r2SCAN meta-GGA run on MgZrRh in P4/nmm finished: E_above_hull = 25 meV per atom, atomisation energy per atom = 4.84 eV atom⁻¹, DOS at EF = 0.49 per eV per atom, band-structure Sommerfeld coefficient γ_band = 3.45 mJ/(mol K²), mass per unit volume = 6.65 g/cm3
r2SCAN meta-GGA run on Ca₃SeS₂ in P3̄m1 finished: vibrational entropy S_vib at T = 50 K = 10.8 J/(mol K), vibrational entropy S_vib at T = 100 K = 51.0 J/(mol K), vibrational entropy S_vib at T = 200 K = 127.2 J/(mol K), vibrational entropy S_vib at T = 298 K = 181.2 J/(mol K), vibrational entropy S_vib at T = 600 K = 282.0 J/(mol K), vibrational entropy S_vib at T = 1000 K = 357.6 J/(mol K)
r2SCAN+rVV10 run on a-In₂₇.₆Ga₈.₄Al₄O₆₀ (remark: a learned potential made the glass) finished: phonon entropy Sph (T = 300 K) = 2.56 k_B per atom, phonon zero-point energy = 65.2 meV per atom
PET-MAD, harmonic, on a structure that the potential relaxed and DFT didn't run on Sc₃Se₅ in C2/m finished: upper-to-lower edge frequency ratio of the lowest phonon band gap (machine-learning potential, 1 if no gap) = 1, zero-point energy from a machine-learned potential = 28.7 meV per atom, vibrational entropy at 298 K from a machine-learning potential = 285.6 J/(mol K)
PBEsol+DMFT run on Nb₅C₄N in R3̄m finished: γel = 9.38 mJ/(mol K²)
r2SCAN+rVV10 run on In₂TeSe₄ in I4/m finished: vibrational entropy S_vib at T = 50 K = 51.8 J/(mol K), vibrational entropy S_vib at T = 100 K = 123.9 J/(mol K), vibrational entropy S_vib at T = 200 K = 226.8 J/(mol K), vibrational entropy S_vib at T = 298 K = 292.6 J/(mol K), vibrational entropy S_vib at T = 600 K = 412.3 J/(mol K), vibrational entropy S_vib at T = 1000 K = 500.5 J/(mol K)
r2SCAN, harmonic run on FeB-type titanium monosilicide (TiSi) finished: ratio of the frequencies just above and just below the lowest phonon gap in r2SCAN (1 for a gapless spectrum) = 1.05, r2SCAN zero-point vibrational energy = 55.3 meV per atom, entropy of lattice vibrations at 298 K at the r2SCAN level = 39.4 J/(mol K); vs observed: standard entropy 49 J/(mol K) (orthorhombic, 298 K)
r2SCAN+rVV10 run on a-Al₂₀.₁Hf₉.₇Si₄.₅La₃O₆₂.₈ (remark: a learned potential made the glass) finished: phonon entropy Sph (T = 300 K) = 1.97 k_B per atom, phonon zero-point energy = 83.2 meV per atom